Calculated properties

| Compound | Space group | Case | Theory | Remark | Result |
|---|---|---|---|---|---|
| BaAgBiTe3 | P21/m | (010) surface, 6.8 Å film | HISS | - | surface electron affinity χ 3.55 eV |
| RbDy(SeO₄)₂ | P3̄, #147 | - | DFT (r2SCAN) | - | occupation n_4p per Rb atom 6.0; occupied Rb 4p band centre relative to the VBM -7.78 eV; occupation n_5d per Dy atom 1.2; occupied Dy 5d band centre relative to the VBM -3.13 eV; occupation n_4p per Se atom 1.4; occupied Se 4p band centre relative to the VBM -5.04 eV |
| Hf₂FeCo | P4/mmm, #123 | - | MACE-MPA-0 (machine-learned potential) | - | isotropic shear modulus μ (Hill approximation) 69.78 GPa; aggregate Young's modulus Y (VRH) 179.9 GPa; single-crystal elastic constant C11 247.0 GPa; single-crystal elastic constant C12 96.74 GPa; single-crystal elastic constant C13 90.02 GPa; single-crystal elastic constant C33 232.3 GPa |
| AlTaO₄ | C2/m, #12 | tantalum self-interstitial (Taᵢ), growth conditions most conducive to defect formation | r2SCAN with HSE06 band edges | - | formation energy (charge -1, Fermi level at VBM) 9.63 eV |
| BaAg2S2 | P-3m1 | - | DFT (r2SCAN) | - | mass density 5.75 g/cm^3; energy relative to competing phases 26 meV/atom; cohesion energy 3.79 eV/atom |
| BaMg₂In₃ | P6₃/mmc, #194 | - | DFT (r2SCAN) | - | abs. cross section per particle volume (small sphere in water, 400–700 nm) 17 μm²/μm³; abs. cross section per particle volume (small sphere in water, 700–1350 nm) 3.7 μm²/μm³ |
| Ag₅AuZn₆ | Cmmm, #65 | - | DFT (r2SCAN) | - | lightness (L*) 84; color coordinate a* 8; CIE b* 7; CIELAB chroma 11 |
| Ru₂Si | Pnma, #62 | dilute solid solution of antimony | DFT (r2SCAN) | it replaces Si; with a chemical potential of -1.32 eV for the replaced atom | solution enthalpy referenced to the pure solute element 0.69 eV |